Calculated properties

Task: estimate the r2SCAN meta-GGA result for tetragonal Sc₅Mg₄ (space group #139).
Answer: elastic shear modulus 28.1 GPa, Young's modulus of elasticity 70.4 GPa, Poisson ratio (ν) 0.25, density ρ 2.48 g/cm³, bulk modulus −V(∂P/∂V) 47.8 GPa and universal anisotropy index A^U 2.8

Q: What does r2SCAN+rVV10 shifted to the HSE06 gap give for tetragonal Cs₂TeI₂Cl₄ (space group #139)?
A: The calculated absorption threshold measured from the band-gap energy is 0.25 eV, the direct absorption edge (α = 10 μm⁻¹) is 2.50 eV, the optical absorption coefficient for vertical transitions at a wavelength of 589 nm is 0.00 per μm and the photovoltaic efficiency limit of a 0.5 μm film from direct optical transitions is 11.8 %.